Simulation summary

SrNiP2O7 (space group P21/c), at 600 K by r2SCAN+U -> lattice heat conductivity 1.5 W/m·K, isotopically pure lattice thermal conductivity 1.5 W/m·K, lattice thermal conductivity of a polycrystal with 100 nm grains 1.4 W/m·K, lattice thermal diffusivity 0.52 mm²/s, isochoric volumetric heat capacity 2.86 MJ/(m³ K), heat-capacity-weighted phonon–phonon linewidth in per cent of frequency 4.1
Ag2In2TeS3 (space group C2), at 300 K by r2SCAN+rVV10 -> κ_lat (a axis) 0.68 W/m·K, κL along b 0.49 W/m·K, κph ∥ c 0.65 W/m·K
Y4N2S3 (space group C2/m), at 300 K by DFT-r2SCAN -> lattice heat conductivity 9.3 W/m·K, isotopically pure lattice thermal conductivity 9.3 W/m·K, lattice thermal conductivity of a polycrystal with 100 nm grains 5.6 W/m·K, lattice thermal diffusivity 5.5 mm²/s, isochoric volumetric heat capacity 1.68 MJ/(m³ K), heat-capacity-weighted phonon–phonon linewidth in per cent of frequency 1.0
Li2PdF6 (space group P42/mnm), at 300 K by DFT-r2SCAN -> lattice heat conductivity 3.2 W/m·K, isotopically pure lattice thermal conductivity 3.3 W/m·K, lattice thermal conductivity of a polycrystal with 100 nm grains 2.7 W/m·K, lattice thermal diffusivity 1.0 mm²/s, isochoric volumetric heat capacity 3.12 MJ/(m³ K), heat-capacity-weighted phonon–phonon linewidth in per cent of frequency 4.6